We ran PBEsol on V2Rh3 [#139] and found that its conventional cell volume (10 atoms) is 133.0 Å³.

When Sr2NiCu [R3m] is calculated with r2SCAN+rVV10, the unit cell volume (hexagonal axes) is 352.4 Å³ and the number of atoms in the cell is 12.

We ran r2SCAN+rVV10 on RbPbBi [#44] and found that its cell volume V is 447.1 Å³ and its number of formula units Z is 4.

We ran PBE on ordered Mg0.5Zn0.5O [#12] and found that its cell volume V is 158.0 Å³ and its number of atoms in the cell is 16.

When TaRuAs [F-43m] is calculated with SCAN+rVV10, the volume of the conventional unit cell (12 atoms) is 204.6 Å³ and the volume per atom is 17.05 Å³.

We ran PET-OMat-S (machine-learned potential) on Zr4Ti4CuAg3 [#8] and found that its unit cell volume is 454.9 Å³ and its number of atoms in the cell is 24.

When SrZn3Ti4O12 [#204] is calculated with r2SCAN, the cell volume V (Z = 2) is 416.8 Å³ and the volume per atom is 10.42 Å³.

We ran PBEsol on TiBiAl2O6 [#155] and found that its volume of the conventional unit cell (hexagonal axes, Z = 3) is 301.7 Å³ and its volume per atom is 10.06 Å³.

We ran LDA on GeSi4C4Sn [#44] and found that its unit cell volume is 254.1 Å³, its number of formula units Z is 2 and its volume per atom is 12.71 Å³.

We ran r2SCAN on In2TiSe5 [C2/m] and found that its unit-cell volume is 835.8 Å³ and its number of formula units Z is 4.

We ran GFN1-xTB (tight binding) on rock-salt AgCl [Fm-3m] and found that its volume of the unit cell (Z = 4) is 173.7 Å³ and its volume per atom is 21.72 Å³.

We ran r2SCAN+rVV10 on FeSc2TaS6 [#193] and found that its unit-cell volume is 409.4 Å³ and its number of formula units Z is 2.

We ran PBE+U on Ca3Fe2TiO8 [P21] and found that its volume of the unit cell (28 atoms) is 345.8 Å³.

When Hf2TiC2 [R-3m] is calculated with r2SCAN, the cell volume (hexagonal axes, 15 atoms) is 208.5 Å³.

When LiGa3 [#221] is calculated with r2SCAN, the unit cell volume is 64.13 Å³ and the number of atoms in the cell is 4.

When Cs7Na5Ce4F24 [#8] is calculated with r2SCAN+U, the unit cell volume is 1551 Å³ and the number of formula units Z is 2.

We ran optB88-vdW on Nb3Rh [#223] and found that its unit cell volume (8 atoms) is 137.1 Å³.

We ran r2SCAN on Ti2H [#224] and found that its cell volume V is 75.48 Å³ and its number of atoms in the cell is 6.

We ran PBEsol on VW3C4 [#186] and found that its unit cell volume is 159.0 Å³ and its number of atoms in the cell is 16.

When FeNiRh [#44] is calculated with r2SCAN, the unit cell volume (6 atoms) is 74.88 Å³.

When ScCuAg2 [#99] is calculated with r2SCAN, the cell volume V is 68.14 Å³ and the number of atoms in the cell is 4.

When RhNiAl2 [#65] is calculated with r2SCAN, the unit cell volume (Z = 2) is 100.9 Å³.

When BeFeSi [#107] is calculated with r2SCAN0, the unit-cell volume is 55.69 Å³ and the number of formula units Z is 2.

We ran r2SCAN on TaW2 [Cmcm] and found that its unit cell volume is 197.6 Å³ and its number of atoms in the cell is 12.